Computed values

TiTa (Cmmm)
functional: rSCAN
volume of the conventional unit cell (4 atoms): 69.93 Å³

Ga$_{3}$Al$_{2}$Sb$_{5}$ (R3m)
functional: PBEsol+D3
volume of the conventional unit cell (hexagonal axes): 865.4 Å³
number of formula units Z: 3

PdAuCu$_{2}$In$_{8}$ (I4/mmm)
functional: PET-OMat-S (machine-learned potential)
volume of the conventional unit cell: 545.5 Å³
number of atoms in the cell: 24

PdO2 (P42/mnm)
functional: MACE-MPA-0 (machine-learned potential)
volume of the conventional unit cell (6 atoms): 68.19 Å³
volume per atom: 11.36 Å³

Sr$_{2}$Sn$_{4}$TeS$_{5}$ (C2)
functional: GGA-PBEsol
volume of the conventional unit cell: 630.1 Å³
number of atoms in the cell: 24

InGa$_{2}$AsSb$_{2}$ (P3m1)
functional: MACE-MPA-0 (machine-learned potential)
volume of the conventional unit cell: 179.3 Å³
number of formula units Z: 1

Sc$_{4}$CuAu$_{3}$ (Im$\bar{3}$m)
functional: PET-MAD-S 1.6 (machine-learned potential)
volume of the conventional unit cell (Z = 2): 303.6 Å³
volume per atom: 18.98 Å³

Na2MgGeO4 (Pmm2)
functional: GGA-PBEsol
volume of the conventional unit cell (8 atoms): 83.27 Å³
volume per atom: 10.41 Å³